Simulation summary

r2SCAN predicts that FeCo7 (Fm-3m) has a volume of the unit cell (Z = 4) of 350.7 Å³.